[r2SCAN+U] Cu₂F₉NiRb₃ (P3̄m1, no. 164): distance to the convex hull = 30 meV atom⁻¹, total DOS at the Fermi energy = 0.11 per eV per atom, bare Sommerfeld coefficient = 3.8 mJ/(mol K²), crystal density = 5.03 g cm⁻³
[r2SCAN+DMFT at 600 K with a fixed double counting] Hf2Co2Ni5 (C2/m): magnetic-ion share of the DMFT DOS at the gap edge where that share is smaller (0 if gapless or if a wide band sets the gap) = 0.00 %, electronic heat capacity coefficient by DMFT = 31.05 mJ/(mol K²)
[DFT-r2SCAN] Al₅Co₂Y₃ (P4/mbm, no. 127): distance to the convex hull = 11 meV atom⁻¹, cohesive energy = 4.47 eV per atom, total DOS at the Fermi energy = 0.58 per eV per atom, bare Sommerfeld coefficient = 13.6 mJ/(mol K²), crystal density = 4.65 g cm⁻³
[DFT-r2SCAN] N₂SnTi₄Zn (P6̄m2, no. 187): distance to the convex hull = 39 meV atom⁻¹, cohesive energy = 5.27 eV per atom, total DOS at the Fermi energy = 0.54 per eV per atom, bare Sommerfeld coefficient = 10.16 mJ/(mol K²), crystal density = 6.14 g cm⁻³, formation enthalpy with spin-orbit coupling = -1.143 eV per atom
[DFT-r2SCAN] RuAgZn (P4/nmm): distance to the convex hull = 25 meV atom⁻¹, cohesive energy = 3.60 eV per atom, total DOS at the Fermi energy = 0.45 per eV per atom, bare Sommerfeld coefficient = 3.21 mJ/(mol K²), crystal density = 10.26 g cm⁻³
[DFT-r2SCAN] Hf₂MgNi₉ (P4/mmm, no. 123): distance to the convex hull = 38 meV atom⁻¹, cohesive energy = 5.03 eV per atom, total DOS at the Fermi energy = 0.39 per eV per atom, bare Sommerfeld coefficient = 10.9 mJ/(mol K²), crystal density = 10.24 g cm⁻³, formation enthalpy with spin-orbit coupling = -0.342 eV per atom
[PBEsol+DMFT] In₃VZr₂ (R3̄m, no. 166): electronic specific heat coefficient Cel/T = 35.952 mJ/(mol K²)
[r2SCAN+rVV10] Te₂TlTm (R3̄m, no. 166): isochoric heat capacity CV at T = 50 K = 63.6 J/(mol K), isochoric heat capacity CV at T = 100 K = 87.6 J/(mol K), isochoric heat capacity CV at T = 200 K = 96.4 J/(mol K), isochoric heat capacity CV at T = 298 K = 98.4 J/(mol K), isochoric heat capacity CV at T = 600 K = 99.2 J/(mol K), isochoric heat capacity CV at T = 1000 K = 99.6 J/(mol K)
[PBEsol+DMFT] B2 RuTa: electronic specific heat coefficient Cel/T = 9.612 mJ/(mol K²)
[DFT-r2SCAN] L21 Co₂MnSb: distance to the convex hull = 0.0 meV atom⁻¹, cohesive energy = 3.97 eV per atom, total DOS at the Fermi energy = 0.20 per eV per atom, bare Sommerfeld coefficient = 1.84 mJ/(mol K²), crystal density = 9.18 g cm⁻³, formation enthalpy with spin-orbit coupling = -0.161 eV per atom
[r2SCAN+rVV10] Ir₂SnTe₆ (C2/m, no. 12): distance to the convex hull = 106 meV atom⁻¹, cohesive energy = 3.95 eV per atom, total DOS at the Fermi energy = 0.40 per eV per atom, bare Sommerfeld coefficient = 8.37 mJ/(mol K²), crystal density = 8.59 g cm⁻³, formation enthalpy with spin-orbit coupling = -0.194 eV per atom
[DFT-r2SCAN] vanadium monoarsenide (VAs) (Cmcm, no. 63): distance to the convex hull = 0.0 meV atom⁻¹, cohesive energy = 4.43 eV per atom, total DOS at the Fermi energy = 0.29 per eV per atom, bare Sommerfeld coefficient = 1.38 mJ/(mol K²), crystal density = 6.39 g cm⁻³ [experiment: VAs (Pnma): density = 6.28 g/cm³]
[DFT-r2SCAN] Al₂MgPd₂Zr (P3̄m1, no. 164): distance to the convex hull = 109 meV atom⁻¹, cohesive energy = 4.47 eV per atom, total DOS at the Fermi energy = 0.55 per eV per atom, bare Sommerfeld coefficient = 7.86 mJ/(mol K²), crystal density = 6.27 g cm⁻³
[DFT-r2SCAN] ScHfP2 (I41/amd): distance to the convex hull = 10 meV atom⁻¹, cohesive energy = 5.86 eV per atom, total DOS at the Fermi energy = 0.34 per eV per atom, bare Sommerfeld coefficient = 3.24 mJ/(mol K²), crystal density = 6.51 g cm⁻³, formation enthalpy with spin-orbit coupling = -1.572 eV per atom
[r2SCAN, harmonic, at constant volume] hexagonal gallium monophosphide (GaP): harmonic heat capacity CV at 298 K (r2SCAN) = 43.4 J/(mol K) [experiment: GaP (F-43m): heat capacity = 43.8 J/(mol K) (298 K)]
[PBEsol+DMFT] La2LuNiAl3Ge2 (Amm2): electronic specific heat coefficient Cel/T = 10.710 mJ/(mol K²)